Calculated properties

[PET-OMat-S (machine-learned potential)] cubic GaNiAgTi (F4̄3m): unit cell volume (16 atoms) = 236.0 Å³
[r2SCAN] tetragonal Mg₈Ba₃Ge₆ (I4/mmm): volume of the conventional unit cell = 849.7 Å³, number of atoms in the cell = 34, volume per atom = 24.99 Å³
[OFR2] tetragonal VTiGe (I4/mmm): volume of the conventional unit cell (12 atoms) = 177.6 Å³
[r2SCAN] orthorhombic HfLa₂O₅ (Cmcm): unit cell volume = 562.0 Å³, number of formula units Z = 4
[PBEsol] rhombohedral NiMn₆Fe₂Sc₃ (R3̄m): cell volume (hexagonal axes) = 463.1 Å³, number of atoms in the cell = 36, volume per atom = 12.86 Å³
[MACE-MPA-0 (machine-learned potential)] orthorhombic Pb₅Se₃Te₂ (Immm): cell volume = 647.5 Å³, number of formula units Z = 2, volume per atom = 32.37 Å³
[MACE-MPA-0 (machine-learned potential)] trigonal ordered CuSn₀.₅Ge₀.₅O₂ (P3̄m1): cell volume V (8 atoms) = 109.9 Å³
[PBEsol] trigonal AuCu₂Cl₃ (P3̄m1): conventional cell volume = 101.9 Å³, number of atoms in the cell = 6
[r2SCAN] MoNiP (P-62m): cell volume V (Z = 3) = 109.2 Å³
[r2SCAN+rVV10] hexagonal TaPbSe₂ (P6̄m2): unit cell volume (4 atoms) = 96.32 Å³
[r2SCAN+rVV10] monoclinic ordered Hg₀.₂₅Zn₀.₇₅O (P2₁): conventional cell volume (16 atoms) = 204.8 Å³, volume per atom = 12.80 Å³
[r2SCAN+D3(BJ)] orthorhombic Al₄B₄N₇Sb (Pmm2): volume of the unit cell (16 atoms) = 207.8 Å³, volume per atom = 12.99 Å³
[PBEsol] hexagonal YbC₆ (P6₃/mmc): unit cell volume = 141.2 Å³, number of atoms in the cell = 14, volume per atom = 10.09 Å³
[r2SCAN] hexagonal Mo₂Ge₂C (P6₃/mmc): volume of the unit cell = 146.9 Å³, number of formula units Z = 2
[LDA] trigonal ordered In₀.₅Ga₀.₅Bi (P3m1): volume of the unit cell (4 atoms) = 134.1 Å³
[PBEsol] hexagonal MoZrN₂ (P6̄m2): cell volume = 43.49 Å³, number of atoms in the cell = 4
[PET-OMat-S (machine-learned potential)] NaNbO3 (R3m): cell volume (hexagonal axes, 15 atoms) = 196.2 Å³
[r2SCAN+rVV10] cubic CdNa₆Cl₈ (Fm3̄m): unit cell volume = 1372 Å³, number of formula units Z = 4, volume per atom = 22.87 Å³
[HSE06] orthorhombic Cd₂SiO₄ (Pbam): volume of the unit cell = 150.3 Å³, number of formula units Z = 2
[LDA] cubic Nb₂Ta (Fd3̄m): unit cell volume (Z = 8) = 423.1 Å³
[MACE-MPA-0 (machine-learned potential)] cubic WSi (P2₁3): unit cell volume (Z = 4) = 117.3 Å³
[MACE-MPA-0 (machine-learned potential)] C49 HfGe₂: volume of the unit cell = 214.1 Å³, number of atoms in the cell = 12
[vdW-DF-cx] cubic SnCaF₆ (Fm3̄m): unit-cell volume (Z = 4) = 620.3 Å³, volume per atom = 19.39 Å³
[HSE06] hexagonal Sn₂Nb₆As (P6̄2m): unit-cell volume = 165.7 Å³, number of atoms in the cell = 9
[r2SCAN] hexagonal Ti₆Ge₂Sb (P6̄2m): unit cell volume = 154.8 Å³, number of atoms in the cell = 9, volume per atom = 17.20 Å³
[r2SCAN+U] tetragonal CoCuYRaO₅ (P4/nmm): unit-cell volume (Z = 2) = 234.4 Å³, volume per atom = 13.02 Å³
[PBEsol] tetragonal HfSrO₃ (P4mm): conventional cell volume (Z = 1) = 68.78 Å³
[r2SCAN] Hf2NbIn (Fm-3m): unit cell volume = 328.5 Å³, number of formula units Z = 4, volume per atom = 20.53 Å³
[PBE] tetragonal TlInSe2 (I4/mcm): cell volume = 482.3 Å³, number of formula units Z = 4
[PET-MAD-S 1.6 (machine-learned potential)] rhombohedral Cd₅Se₄Te (R3m): conventional cell volume (hexagonal axes) = 901.9 Å³, number of formula units Z = 3
[PBEsol] cubic SnAgSb (F4̄3m): unit cell volume = 304.9 Å³, number of formula units Z = 4
[PBEsol] cubic AlMn₃ (Fm3̄m) (remark: not the ground state): volume of the unit cell = 177.6 Å³, number of atoms in the cell = 16